We ran r2SCAN on Li2YReO6 (space group R3) and found that its d_h is 1.5 pC/N, its minimum principal piezoelectric strain coefficient for a field along the polar axis is -1.7 pC/N, its maximum shear piezoelectric coefficient is 11.8 pC/N and its max. thickness-shear k² is 5.6 %.
When Na2MgGeS4 (space group Pc) is calculated with r²SCAN+rVV10, the d_h is 30.0 pC/N, the maximum shear piezoelectric coefficient is 38.9 pC/N and the max. thickness-shear k² is 21.5 %.